Calculations on Co6NiPt5 (Immm) with r2SCAN yield an energy above hull of 19 meV/atom, a cohesive energy of 5.23 eV/atom, a states at Fermi level of 0.65 per eV per atom, an unenhanced Sommerfeld coefficient of 18.4 mJ/(mol K²), a density of 14.83 g/cm³ and a formation energy with spin-orbit coupling of -0.105 eV/atom.
With r2SCAN+rVV10, we obtain for Ba7PS5 (#63) an energy above hull of 39 meV/atom, a cohesive energy of 4.75 eV/atom, a states at Fermi level of 0.25 per eV per atom, an unenhanced Sommerfeld coefficient of 7.5 mJ/(mol K²) and a density of 4.31 g/cm³.
Calculations on PbAgFr2F6 (#225) with r2SCAN yield an energy above hull of 6 meV/atom, a states at Fermi level of 0.16 per eV per atom, an unenhanced Sommerfeld coefficient of 3.8 mJ/(mol K²), a density of 7.28 g/cm³ and a formation energy with spin-orbit coupling of -2.329 eV/atom.
Calculations on Bi2CuPtBa (#11) with r2SCAN+rVV10 yield an energy above hull of 50 meV/atom, a cohesive energy of 4.07 eV/atom, a states at Fermi level of 0.37 per eV per atom, an unenhanced Sommerfeld coefficient of 4.35 mJ/(mol K²), a density of 10.56 g/cm³ and a formation energy with spin-orbit coupling of -0.511 eV/atom.
With r2SCAN, we obtain for La5In2Sb (I4/mcm) an energy above hull of 27 meV/atom, a cohesive energy of 4.11 eV/atom, a states at Fermi level of 0.96 per eV per atom, an unenhanced Sommerfeld coefficient of 18.00 mJ/(mol K²), a density of 6.62 g/cm³ and a formation energy with spin-orbit coupling of -0.739 eV/atom.
With r2SCAN, we obtain for Ni14FeW (#123) an energy above hull of 43 meV/atom, a cohesive energy of 4.87 eV/atom, a states at Fermi level of 1.09 per eV per atom, an unenhanced Sommerfeld coefficient of 41.0 mJ/(mol K²), a density of 10.1 g/cm³ and a formation energy with spin-orbit coupling of -0.009 eV/atom.
Calculations on FeY2Si4 (#38) with r2SCAN yield an energy above hull of 71 meV/atom, a cohesive energy of 5.08 eV/atom, a states at Fermi level of 0.42 per eV per atom, an unenhanced Sommerfeld coefficient of 6.86 mJ/(mol K²) and a density of 4.53 g/cm³.
Calculations on Ni2TeO6 (#136) with r2SCAN+U yield an energy above hull of 69 meV/atom, a states at Fermi level of 0.17 per eV per atom, an unenhanced Sommerfeld coefficient of 3.60 mJ/(mol K²), a density of 6.22 g/cm³ and a formation energy with spin-orbit coupling of -1.032 eV/atom.
With r2SCAN, we obtain for ZnGa2Al4 (R-3m) an energy above hull of 65 meV/atom, a cohesive energy of 3.01 eV/atom, a states at Fermi level of 0.35 per eV per atom, an unenhanced Sommerfeld coefficient of 5.74 mJ/(mol K²) and a density of 4.63 g/cm³.
Calculations on Ga5Pd3Sc2 (#36) with r2SCAN yield an energy above hull of 45 meV/atom, a cohesive energy of 4.18 eV/atom, a states at Fermi level of 0.36 per eV per atom, an unenhanced Sommerfeld coefficient of 8.6 mJ/(mol K²) and a density of 7.51 g/cm³.
With r2SCAN+U, we obtain for Pd4Cu3SrO12 (#204) an energy above hull of 10 meV/atom, a states at Fermi level of 0.13 per eV per atom, an unenhanced Sommerfeld coefficient of 6.0 mJ/(mol K²) and a density of 7.06 g/cm³.
With r2SCAN, we obtain for Ir3WTi4 (#139) an energy above hull of 0.0 meV/atom, a cohesive energy of 6.81 eV/atom, a states at Fermi level of 0.49 per eV per atom, an unenhanced Sommerfeld coefficient of 9.28 mJ/(mol K²), a density of 13.18 g/cm³ and a formation energy with spin-orbit coupling of -0.790 eV/atom.
With r2SCAN, we obtain for Zn5La4Ge6 (#36) an energy above hull of 9 meV/atom, a cohesive energy of 3.76 eV/atom, a states at Fermi level of 0.10 per eV per atom, an unenhanced Sommerfeld coefficient of 3.5 mJ/(mol K²) and a density of 6.54 g/cm³.
Calculations on AuMnLa2N (#123) with r2SCAN yield an energy above hull of 30 meV/atom, a cohesive energy of 4.80 eV/atom, a states at Fermi level of 0.62 per eV per atom, an unenhanced Sommerfeld coefficient of 7.25 mJ/(mol K²), a density of 8.42 g/cm³ and a formation energy with spin-orbit coupling of -0.951 eV/atom.
Calculations on ZrRu3C (Pm-3m) with r2SCAN yield an energy above hull of 30 meV/atom, a cohesive energy of 6.81 eV/atom, a states at Fermi level of 0.27 per eV per atom, an unenhanced Sommerfeld coefficient of 3.25 mJ/(mol K²) and a density of 9.99 g/cm³.
With r2SCAN, we obtain for Ga2AuPt (#12) an energy above hull of 27 meV/atom, a cohesive energy of 4.15 eV/atom, a states at Fermi level of 0.34 per eV per atom, an unenhanced Sommerfeld coefficient of 3.24 mJ/(mol K²), a density of 12.32 g/cm³ and a formation energy with spin-orbit coupling of -0.449 eV/atom.
Calculations on InMgLa3 (#12) with r2SCAN yield an energy above hull of 76 meV/atom, a cohesive energy of 3.46 eV/atom, a states at Fermi level of 0.75 per eV per atom, an unenhanced Sommerfeld coefficient of 8.85 mJ/(mol K²) and a density of 5.67 g/cm³.
Calculations on NbCoIr2 (Amm2) with r2SCAN yield an energy above hull of 10 meV/atom, a cohesive energy of 6.83 eV/atom, a states at Fermi level of 0.41 per eV per atom, an unenhanced Sommerfeld coefficient of 3.84 mJ/(mol K²), a density of 15.73 g/cm³ and a formation energy with spin-orbit coupling of -0.480 eV/atom.
With r2SCAN, we obtain for ZnRh4Y2Ge3 (#115) an energy above hull of 35 meV/atom, a cohesive energy of 5.19 eV/atom, a states at Fermi level of 0.64 per eV per atom, an unenhanced Sommerfeld coefficient of 15.1 mJ/(mol K²) and a density of 8.31 g/cm³.
Calculations on HfSc3GeSi7 (#25) with r2SCAN yield an energy above hull of 52 meV/atom, a cohesive energy of 5.11 eV/atom, a states at Fermi level of 0.29 per eV per atom, an unenhanced Sommerfeld coefficient of 8.3 mJ/(mol K²), a density of 4.80 g/cm³ and a formation energy with spin-orbit coupling of -0.530 eV/atom.
Calculations on CaLaMg2Ni (P4/mmm) with r2SCAN yield an energy above hull of 56 meV/atom, a cohesive energy of 2.95 eV/atom, a states at Fermi level of 0.51 per eV per atom, an unenhanced Sommerfeld coefficient of 6.00 mJ/(mol K²) and a density of 3.47 g/cm³.
With r2SCAN+U+rVV10, we obtain for Mn3LiCs4Br12 (#229) an energy above hull of 19 meV/atom, a states at Fermi level of 0.24 per eV per atom, an unenhanced Sommerfeld coefficient of 11.2 mJ/(mol K²) and a density of 4.52 g/cm³.
Calculations on Zn6CuPt5 (#65) with r2SCAN yield an energy above hull of 6 meV/atom, a cohesive energy of 3.98 eV/atom, a states at Fermi level of 0.23 per eV per atom, an unenhanced Sommerfeld coefficient of 6.4 mJ/(mol K²), a density of 14.21 g/cm³ and a formation energy with spin-orbit coupling of -0.521 eV/atom.
Calculations on NbNi6In (P4/mmm) with r2SCAN yield an energy above hull of 0.0 meV/atom, a cohesive energy of 4.79 eV/atom, a states at Fermi level of 0.14 per eV per atom, an unenhanced Sommerfeld coefficient of 2.72 mJ/(mol K²) and a density of 9.46 g/cm³.
Calculations on PdCuSe2 (#2) with r2SCAN yield an energy above hull of 114 meV/atom, a cohesive energy of 3.44 eV/atom, a states at Fermi level of 0.44 per eV per atom, an unenhanced Sommerfeld coefficient of 4.16 mJ/(mol K²) and a density of 6.52 g/cm³.
With r2SCAN, we obtain for Hg2CuBSe4 (#82) an energy above hull of 38 meV/atom, a cohesive energy of 2.85 eV/atom, a states at Fermi level of 0.002 per eV per atom, an unenhanced Sommerfeld coefficient of 0.032 mJ/(mol K²), a density of 7.32 g/cm³ and a formation energy with spin-orbit coupling of -0.212 eV/atom.
Calculations on Ti2ScSe4 (#12) with r2SCAN yield an energy above hull of 18 meV/atom, a cohesive energy of 4.91 eV/atom, a states at Fermi level of 0.31 per eV per atom, an unenhanced Sommerfeld coefficient of 5.11 mJ/(mol K²) and a density of 5.05 g/cm³.
Calculations on Tl2K3S4 (#15) with r2SCAN+rVV10 yield an energy above hull of 68 meV/atom, a cohesive energy of 3.05 eV/atom, a states at Fermi level of 0.48 per eV per atom, an unenhanced Sommerfeld coefficient of 10.08 mJ/(mol K²), a density of 3.98 g/cm³ and a formation energy with spin-orbit coupling of -0.842 eV/atom.
With r2SCAN+rVV10, we obtain for Tl3InS2 (C2/m) an energy above hull of 72 meV/atom, a cohesive energy of 3.05 eV/atom, a states at Fermi level of 0.09 per eV per atom, an unenhanced Sommerfeld coefficient of 1.26 mJ/(mol K²), a density of 7.67 g/cm³ and a formation energy with spin-orbit coupling of -0.351 eV/atom.
Calculations on In3Rh2NiSc3 (#189) with r2SCAN yield an energy above hull of 32 meV/atom, a cohesive energy of 4.57 eV/atom, a states at Fermi level of 0.64 per eV per atom, an unenhanced Sommerfeld coefficient of 13.59 mJ/(mol K²) and a density of 7.49 g/cm³.
Calculations on Zr4IrCu (I422) with r2SCAN yield an energy above hull of 20 meV/atom, a cohesive energy of 6.06 eV/atom, a states at Fermi level of 1.04 per eV per atom, an unenhanced Sommerfeld coefficient of 14.76 mJ/(mol K²), a density of 8.82 g/cm³ and a formation energy with spin-orbit coupling of -0.427 eV/atom.
Calculations on Zn8Cu3Sr3 (#71) with r2SCAN yield an energy above hull of 51 meV/atom, a cohesive energy of 2.23 eV/atom, a states at Fermi level of 0.41 per eV per atom, an unenhanced Sommerfeld coefficient of 13.6 mJ/(mol K²) and a density of 5.81 g/cm³.